CoMnNbTi in P4mm, no. 99 / r2SCAN + SOC / orbital moments (spins along a, Mn): 0.002 μB / orbital moments (spins along a, Co): 0.045 μB